Computed values

| Formula | Symmetry | Functional | Energy above the hull (EAH) [meV per atom] | E$_{coh}$ [eV/atom] | Total density of states (TDOS) at E$_F$ [per eV per atom] | Band-structure Sommerfeld coefficient γ$_{band}$ [mJ/(mol K²)] | Calculated density [g/cc] | Formation enthalpy with spin-orbit coupling [eV/atom] |
|---|---|---|---|---|---|---|---|---|
| Sn$_3$NiCo$_2$Sc$_3$ | P$\bar{6}$2m | DFT (r2SCAN) | 20 | 4.51 | 0.46 | 9.81 | 7.04 | -0.512 |